DFT-r2SCAN run on spinel Co3Se4 (space group Fd-3m) finished: electron density-of-states effective mass = 4.5 mₑ, effective conduction band density of states (300 K) = 2.4e+20 cm⁻³, spacing of the two lowest conduction bands in the spin channel of the CBM = 0.00 eV, effective mass of holes = 0.91 mₑ, density of states effective mass of holes = 7.5 mₑ, effective density of states at the valence band edge at 300 K = 5.1e+20 cm⁻³